First-principles data

Crystal	Space group	System	Method	Remark	Result
Sc3AlO6	R-3	-	DFT (r2SCAN)	-	density 3.90 g/cc; formation energy with respect to competing phases -1 meV/atom; E_coh 6.99 eV per atom
Sc2H4S	#166	-	DFT (r2SCAN)	-	λ_dip (reflectance) 650 nm; minimum reflectance of the dip 27 %
La2Ir4Sn3Sb	P-4m2	-	DFT (r2SCAN)	-	Fermi-level density of states 0.38 per eV per atom
Sr2MgAsP	#36	-	r2SCAN+rVV10	-	distance between the nearest magnesium and arsenic atoms 2.63 Å; distance between the nearest magnesium and phosphorus atoms 2.69 Å; distance between the nearest strontium and arsenic atoms 3.03 Å
Mg3IrPt2	Cmmm	-	DFT (r2SCAN)	-	Fermi-level density of states g(E_F) in the presence of SOC 0.21 per eV per atom; atomisation energy per atom including spin-orbit effects 4.32 eV per atom
yttrium silver oxide (Y2AgO2)	#139	-	DFT (r2SCAN)	-	intensity reflection coefficient at 450 nm 28 %; intensity reflection coefficient at 550 nm 21 %; intensity reflection coefficient at 633 nm 33 %; intensity reflection coefficient at 650 nm 39 %
Mg2CdZnO4	I-42m	Li on Mg's site, in the growth that favours it most	r2SCAN with HSE06 band edges	further charges may be stable	defect formation energy at mid-gap 1.04 eV
2H-MoS2	P63/mmc	Cl on S's site next to N on S's site	hybrid DFT (HSE06)	-	E_b (positive = bound) for E_F at the VBM 0.43 eV; E_b (positive = bound) for E_F at midgap 0.71 eV; E_b (positive = bound) for E_F at the CBM 0.28 eV; E_b (positive = bound) for neutral pair from neutral constituents 1.32 eV